Computed values

Zn₃Cd₂S₃Se₂ (R3m); PET-MAD-S 1.6 (machine-learned potential); lowest optical phonon at the zone centre (negative if imaginary) 27.03 cm⁻¹
Ni₂BaP₂ (I4/mmm), +1.2% biaxial strain in the (001) plane; GGA-PBEsol; lowest optical phonon at the zone centre (negative if imaginary) 93.28 cm⁻¹